Simulation summary

HSE06 gives SiGe9 (I-4m2) (-1.6% uniaxial strain along [110]) a lowest zone-center optical phonon frequency (negative if imaginary) of 67.04 cm-1.
LDA gives KAgRbIrH6 (F-43m) a lowest zone-center optical phonon frequency (negative if imaginary) of -462.7 cm-1, an average electronic part of the relative permittivity of 5.188, a directionally averaged long-wavelength refractive index of 2.278 and a birefringence n_∥ − n_⊥ relative to the optic axis of 0.000.
PBEsol gives PbSe2 (I4/mcm, tetragonal) (uniaxial [100] strain of -0.75%) a lowest zone-center optical phonon frequency (negative if imaginary) of -48.40 cm-1.
r2SCAN predicts that Bi2OS2 (Ibam, orthorhombic) ([100]–[001] shear strain: +3%) has a lowest zone-center optical phonon frequency (negative if imaginary) of -45.69 cm-1, an average electronic part of the relative permittivity of 10.56 and a directionally averaged long-wavelength refractive index of 3.250.
Stillinger-Weber (force field) predicts that Hg2Se2TeZn (I-4m2, tetragonal) has a lowest zone-center optical phonon frequency (negative if imaginary) of 47.40 cm-1.
PBEsol predicts that double perovskite AlO6Sr2Ta (uniaxial [001] strain of -1.2%) has a lowest zone-center optical phonon frequency (negative if imaginary) of -59.80 cm-1.
PBEsol predicts that BiCdLi2MgSb (Pmm2, orthorhombic) has a lowest zone-center optical phonon frequency (negative if imaginary) of 44.72 cm-1.
SevenNet-l3i5 (machine-learned potential) predicts that AlIn2LaO6 (R-3, rhombohedral) has a lowest zone-center optical phonon frequency (negative if imaginary) of 97.01 cm-1.
MACE-MPA-0 (machine-learned potential) gives Nb7Sn (I4/mmm) a lowest zone-center optical phonon frequency (negative if imaginary) of 104.7 cm-1.
PET-OMat-S (machine-learned potential) gives HfPd3 (Pm-3m) a lowest zone-center optical phonon frequency (negative if imaginary) of 109.4 cm-1.
MACE-MPA-0 (machine-learned potential) gives CrPPt5 (P4/mmm, tetragonal) a lowest zone-center optical phonon frequency (negative if imaginary) of 60.36 cm-1.
PBEsol predicts that Al4CoGe2La (R-3m, rhombohedral) has a lowest zone-center optical phonon frequency (negative if imaginary) of 87.76 cm-1.
PBEsol+SOC gives CuPd2Pt (P4/mmm, tetragonal) a lowest zone-center optical phonon frequency (negative if imaginary) of 104.5 cm-1.
vdW-DF-cx predicts that GeMgSe2 (P-3m1, trigonal) has a lowest zone-center optical phonon frequency (negative if imaginary) of 87.54 cm-1.
HSE06 gives Nb3Zn (Pm-3m, cubic) (at the lattice parameters of Zr3Zn) a lowest zone-center optical phonon frequency (negative if imaginary) of 118.8 cm-1.
r2SCAN gives LiRuF6 (P312) (+2% biaxial strain in the (11-20) plane) a lowest zone-center optical phonon frequency (negative if imaginary) of 118.8 cm-1.
LDA gives ordered Rb0.5K2.5P (P3m1, trigonal) (+1.5% equibiaxial strain in (0001)) a lowest zone-center optical phonon frequency (negative if imaginary) of 51.29 cm-1.
vdW-DF2 gives cubic antiperovskite Ba3NSn a lowest zone-center optical phonon frequency (negative if imaginary) of 36.93 cm-1.
PBEsol gives ordered In0.5Al0.5Sb (P3m1, trigonal) (-0.75% equibiaxial strain in (0001)) a lowest zone-center optical phonon frequency (negative if imaginary) of 35.49 cm-1, an orientation-averaged phonon thermal conductivity at 300 K of 11.26 W/m·K, a lattice thermal conductivity perpendicular to the c axis at 300 K of 12.03 W/m·K, a c-axis lattice thermal conductivity at 300 K of 9.720 W/m·K and an isotopically pure lattice thermal conductivity κ_pure at 300 K, averaged over x, y and z of 11.34 W/m·K.
r2SCAN predicts that NbO7Sn2Ta (Cm, monoclinic) has a lowest zone-center optical phonon frequency (negative if imaginary) of 52.36 cm-1, an average electronic part of the relative permittivity of 5.674 and a directionally averaged long-wavelength refractive index of 2.382.
HSE06 predicts that FePbRuZr (F-43m, cubic) has a lowest zone-center optical phonon frequency (negative if imaginary) of 166.0 cm-1.
r2SCAN predicts that ordered Ba2Si0.5Ge0.5S2Se2 (Pm, monoclinic) (uniaxial [010] strain of +1.5%) has a lowest zone-center optical phonon frequency (negative if imaginary) of 48.37 cm-1, an average electronic part of the relative permittivity of 4.790 and a directionally averaged long-wavelength refractive index of 2.188.
PBEsol predicts that GaMn2Re (Fm-3m, cubic) has a lowest zone-center optical phonon frequency (negative if imaginary) of 116.8 cm-1.
PBEsol gives ordered Mg0.4Zn0.6Se0.4Te0.6 (R3m, rhombohedral) a lowest zone-center optical phonon frequency (negative if imaginary) of 25.65 cm-1.